{"compound": "half-Heusler SnNiZr", "method": "r2SCAN, harmonic, at constant volume", "harmonic heat capacity C_V at 298 K (r2SCAN) [J/(mol K)]": 70.2}
{"compound": "ScO", "space_group": "Fm-3m", "system": "at: X", "method": "r2SCAN, harmonic, at constant volume", "harmonic heat capacity C_V at 298 K (r2SCAN) [J/(mol K)]": 40.8}
{"compound": "rhombohedral Zr2Sc2CsN5", "space_group": "R-3m", "method": "r2SCAN, harmonic, at constant volume", "harmonic heat capacity C_V at 298 K (r2SCAN) [J/(mol K)]": 196}
{"compound": "triclinic AlGe", "space_group": "P-1", "method": "r2SCAN, harmonic, at constant volume", "harmonic heat capacity C_V at 298 K (r2SCAN) [J/(mol K)]": 45.2}
{"compound": "orthorhombic CuSbSe", "space_group": "Pmn21", "method": "r2SCAN, harmonic, at constant volume", "harmonic heat capacity C_V at 298 K (r2SCAN) [J/(mol K)]": 72.3}
{"compound": "cubic RhCa2", "space_group": "Fm-3m", "method": "r2SCAN, harmonic, at constant volume", "harmonic heat capacity C_V at 298 K (r2SCAN) [J/(mol K)]": 72.3}
{"compound": "monoclinic BiClF2", "space_group": "P21/m", "method": "r2SCAN+rVV10, harmonic, at constant volume", "harmonic heat capacity C_V at 298 K (r2SCAN) [J/(mol K)]": 91.6}
{"compound": "γ′-GaNi3", "method": "r2SCAN, harmonic, at constant volume", "harmonic heat capacity C_V at 298 K (r2SCAN) [J/(mol K)]": 92.4}
{"compound": "orthorhombic CdBaS2", "space_group": "Pnma", "method": "r2SCAN, harmonic, at constant volume", "harmonic heat capacity C_V at 298 K (r2SCAN) [J/(mol K)]": 94.8}
{"compound": "monoclinic NiTi2Si2", "space_group": "C2/m", "method": "r2SCAN, harmonic, at constant volume", "harmonic heat capacity C_V at 298 K (r2SCAN) [J/(mol K)]": 107.0}
{"compound": "cubic Hf3MgN4", "space_group": "Pm-3m", "method": "r2SCAN, harmonic, at constant volume", "harmonic heat capacity C_V at 298 K (r2SCAN) [J/(mol K)]": 153.6}
{"compound": "ZrTa2C3", "space_group": "P-3m1", "method": "r2SCAN, harmonic, at constant volume", "harmonic heat capacity C_V at 298 K (r2SCAN) [J/(mol K)]": 111.0}
{"compound": "cubic Ga13Tb4", "space_group": "Im-3m", "method": "r2SCAN, harmonic, at constant volume", "harmonic heat capacity C_V at 298 K (r2SCAN) [J/(mol K)]": 411}
{"compound": "monoclinic Cu2NS4", "space_group": "C2/m", "method": "r2SCAN+rVV10, harmonic, at constant volume", "harmonic heat capacity C_V at 298 K (r2SCAN) [J/(mol K)]": 153.3}
{"compound": "AgCdBeInTe4", "space_group": "I-4", "method": "r2SCAN, harmonic, at constant volume", "harmonic heat capacity C_V at 298 K (r2SCAN) [J/(mol K)]": 188.8}
{"compound": "orthorhombic Ra2Si", "space_group": "Pnma", "method": "r2SCAN, harmonic, at constant volume", "harmonic heat capacity C_V at 298 K (r2SCAN) [J/(mol K)]": 73.2}
{"compound": "Zn16O15Se", "space_group": "Cm", "method": "r2SCAN, harmonic, at constant volume", "harmonic heat capacity C_V at 298 K (r2SCAN) [J/(mol K)]": 650}
{"compound": "CoCuO2 delafossite", "system": "element: Cu", "method": "r2SCAN, harmonic, at constant volume", "harmonic heat capacity C_V at 298 K (r2SCAN) [J/(mol K)]": 70.8}
{"compound": "rhombohedral VRbF6", "space_group": "R-3", "method": "r2SCAN, harmonic, at constant volume", "harmonic heat capacity C_V at 298 K (r2SCAN) [J/(mol K)]": 163.2}
{"compound": "rhombohedral In2SrSe2", "space_group": "R-3m", "method": "r2SCAN+rVV10, harmonic, at constant volume", "harmonic heat capacity C_V at 298 K (r2SCAN) [J/(mol K)]": 122.5}
{"compound": "cubic ordered Cd0.75Zn0.25Te", "space_group": "P-43m", "method": "r2SCAN+rVV10, harmonic, at constant volume", "harmonic heat capacity C_V at 298 K (r2SCAN) [J/(mol K)]": 48.6}
{"compound": "cubic Cu3As", "space_group": "Pm-3m", "method": "r2SCAN, harmonic, at constant volume", "harmonic heat capacity C_V at 298 K (r2SCAN) [J/(mol K)]": 96.0, "measured": "Cu3As (phase not stated): heat capacity = 93.08 J/(mol K) (298.15 K)"}
{"compound": "rhombohedral La2CaGeO6", "space_group": "R-3", "method": "r2SCAN+rVV10, harmonic, at constant volume", "harmonic heat capacity C_V at 298 K (r2SCAN) [J/(mol K)]": 198}
{"compound": "monoclinic Y2CaPo4", "space_group": "C2/m", "method": "r2SCAN+rVV10, harmonic, at constant volume", "harmonic heat capacity C_V at 298 K (r2SCAN) [J/(mol K)]": 170.8}